Computed values

When tetragonal BiSbOS2 (P4/nmm) is calculated with BEEF-vdW, the unit cell volume (Z = 2) is 218.7 Å³. We ran DFT (LDA) on rhombohedral Cs4BeAs2 (R-3m) and found that its unit-cell volume (hexagonal axes) is 819.4 Å³ and its number of formula units Z is 3. When tetragonal Mn2CoSi (I4/mmm) is calculated with DFT-r2SCAN (remark: doubtful), the unit cell volume is 182.9 Å³, the number of formula units Z is 4 and the volume per atom is 11.43 Å³. When monoclinic ZrIr2Co (C2/m) is calculated with DFT-r2SCAN, the unit cell volume (8 atoms) is 116.9 Å³. When Ta3Mo5 (Fmmm) is calculated with r2SCAN+SOC, the volume of the unit cell is 524.3 Å³ and the number of formula units Z is 4. We ran DFT-r2SCAN on tetragonal Rh5Cu4 (I4/mmm) and found that its volume of the unit cell (Z = 2) is 233.1 Å³ and its volume per atom is 12.95 Å³. We ran PET-OMat-S (machine-learned potential) on trigonal WNb2 (P-3m1) and found that its cell volume V is 52.36 Å³ and its number of atoms in the cell is 3. We ran DFT (LDA) on A15 Ta3Au and found that its unit cell volume is 136.0 Å³, its number of formula units Z is 2 and its volume per atom is 17.00 Å³.